Simulation summary

DFT-PBEsol predicts that In4B2P3As3 (P3m1, trigonal) has a unit cell volume (Z = 1) of 262.1 Å³.
HISS gives CsCl-type PdAl a unit-cell volume of 28.26 Å³ and a number of atoms in the cell of 2.
MACE-MPA-0 (machine-learned potential) predicts that Na6AuCuO4 (Cmmm, orthorhombic) has a unit-cell volume of 860.8 Å³ and a number of formula units Z of 4.
PBE+D3(BJ) gives hafnium ditelluride (P-3m1, trigonal) a unit-cell volume (3 atoms) of 85.99 Å³.
optB86b-vdW predicts that In3SbTe2 (P-3m1) has a unit cell volume of 176.9 Å³ and a number of formula units Z of 1.
PBEsol+D3(BJ) gives InGaO3 (R3c) a unit-cell volume (hexagonal axes, 30 atoms) of 330.5 Å³.
r2SCAN+D3(BJ)-ATM gives ZrNbMo2Ge2 (Pmn21, orthorhombic) a unit cell volume of 199.8 Å³ and a number of atoms in the cell of 12.
DFT-r2SCAN predicts that HgAlO2 (P63/mmc, hexagonal) has a unit-cell volume of 96.72 Å³, a number of atoms in the cell of 8 and a volume per atom of 12.09 Å³.
DFT-PBEsol predicts that LaInF6 (Fm-3m, cubic) has a cell volume V (32 atoms) of 677.4 Å³.
rev-vdW-DF2 gives HfZrTi2Te8 (P2/m, monoclinic) a unit cell volume of 677.4 Å³, a number of formula units Z of 2 and a volume per atom of 28.23 Å³.
Stillinger-Weber (force field) predicts that ordered ZnS0.4Te0.6 (I-4m2, tetragonal) has a unit-cell volume (20 atoms) of 497.0 Å³ and a volume per atom of 24.85 Å³.
DFT-r2SCAN gives Ba4Pt3Au (P-3m1) a unit cell volume of 251.0 Å³ and a number of atoms in the cell of 8.